First-principles data

formula & method & remark & minimum thermal conductivity κ_min at 300 K from the Cahill model [W/m-K] & Cahill–Pohl κ_min(T → ∞) [W/m-K] & longitudinal sound velocity [km s⁻¹] & shear-wave velocity V_S [km s⁻¹] \\
\hline
Si0.67Al0.33Ox glass & r²SCAN+rVV10 & a learned potential made the glass & 1.1 & 1.3 & 6.39 & 3.78 \\
As–Sb–Se glass (35 at.% As, 31 at.% Sb and 34 at.% Se) & r²SCAN+rVV10 & a learned potential made the glass; its conductivities tend to be high & 0.29 & 0.30 & 2.42 & 1.30 \\